DFT results

r2SCAN run on Fe2O4Tm (space group #12) finished: Weiss temperature neglecting the 4f magnetic moments = -22 K
r2SCAN+U run on mullite-type Mn2O5Pr finished: Weiss temperature neglecting the 4f magnetic moments = 28 K